First-principles data

DFT (r2SCAN) predicts that K2TiF8 [C2/m] has an EFG tensor eigenvalue V$_{zz}$ for K of -1.70 ×10²¹ V/m², a η$_Q$(K) of 0.53, a K quadrupolar coupling constant C$_Q$ (absolute value) of 2.48 MHz, a highest nuclear quadrupole resonance frequency of potassium of 1.29 MHz, an EFG tensor eigenvalue V$_{zz}$ for Ti of 1.88 ×10²¹ V/m² and a η$_Q$(Ti) of 0.32.

hybrid DFT (HSE06) gives a (10-10)-oriented SrAs$_2$O$_6$ surface [P-31m, No. 162] (terminated by half a layer of SrO$_2$ over As, from the bulk band edges) a surface electron affinity χ of 2.29 eV.

DFT (r2SCAN) predicts that intermetallic In$_2$PbBi$_2$ [C2/m, No. 12] (remark: doubtful) has a density of states within about 0.2 eV of the Fermi energy of 0.369 states/eV per atom.

DFT (r2SCAN) predicts that Ti$_3$PbC$_2$ (titanium lead carbide) [P6$_3$/mmc, No. 194] has a cell volume per atom of 13.7 Å³ per atom.